{"formula": "NbVRu2", "sg": "P4/mmm", "xc": "r2SCAN+rVV10", "cell volume (4 atoms) [Å³]": 57.87}
{"formula": "BaCaHgP2", "sg": "Cmc2_1", "xc": "PET-OMat-S (machine-learned potential)", "cell volume (20 atoms) [Å³]": 539.0}
{"formula": "Mg2AuRh", "sg": "Fm-3m", "xc": "r2SCAN-L", "cell volume (16 atoms) [Å³]": 256.1}
{"formula": "SrPb2SnTe4", "sg": "R-3m", "xc": "r2SCAN+rVV10", "cell volume (hexagonal axes) [Å³]": 825.8, "number of atoms in the cell": 24}
{"formula": "B2 CoAl", "sg": "Pm-3m", "xc": "DFT (LDA)", "cell volume (Z = 1) [Å³]": 21.67, "volume per atom [Å³]": 10.84}
{"formula": "Cs3OCl", "sg": "Pnma", "xc": "MACE-MPA-0 (machine-learned potential)", "cell volume [Å³]": 735.0, "number of formula units Z": 4, "volume per atom [Å³]": 36.75}
{"formula": "SnSi11", "sg": "P1", "xc": "PET-OMAD-S (machine-learned potential)", "cell volume (Z = 1) [Å³]": 252.3}
{"formula": "Y2VIr3", "sg": "R-3m", "xc": "DFT-r2SCAN", "cell volume (hexagonal axes) [Å³]": 319.8, "number of formula units Z": 3}
{"formula": "BaTiN2", "sg": "P4/nmm", "xc": "DFT-PBEsol", "cell volume (Z = 2) [Å³]": 125.1, "volume per atom [Å³]": 15.63}
{"formula": "Ba2OsH6", "sg": "Fm-3m", "xc": "PET-OMat-S+D3(BJ) (machine-learned potential)", "cell volume [Å³]": 513.6, "number of formula units Z": 4}
{"formula": "TiZrS2Se2", "sg": "P-3m1", "xc": "SCAN+rVV10", "cell volume [Å³]": 134.0, "number of atoms in the cell": 6}
{"formula": "Rb2InBiBr5Cl", "sg": "P1", "xc": "DFT-PBEsol", "cell volume [Å³]": 379.3, "number of formula units Z": 1}
{"formula": "Ga2S3", "sg": "Cm", "xc": "SevenNet-l3i5+D3(BJ) (machine-learned potential)", "cell volume [Å³]": 464.7, "number of atoms in the cell": 20}
{"formula": "InCl3", "sg": "C2/m", "xc": "PET-MAD (a learned potential that was trained on r2SCAN), at its own relaxed structure and not DFT's", "cell volume (16 atoms) [Å³]": 442.6}
{"formula": "Y2Ti3WO12", "sg": "P2_1/c", "xc": "DFT-r2SCAN", "cell volume (72 atoms) [Å³]": 823.0}
{"formula": "LuSnO2", "sg": "C2/m", "xc": "optPBE-vdW", "cell volume (8 atoms) [Å³]": 138.2}